First-principles data

crystal; space group; theory; conventional cell volume [Å³]; number of atoms in the cell
La1 O7 Ta1 Y2; No. 63; r2SCAN+rVV10; 601.0; 44